First-principles data

DFT (r2SCAN) predicts that substitutional zirconium on the hafnium site (9-fold site) in Hf2MoPtSi2 [Pmn21] (1 in 8) has a substitution energy E_sub of -0.20 eV.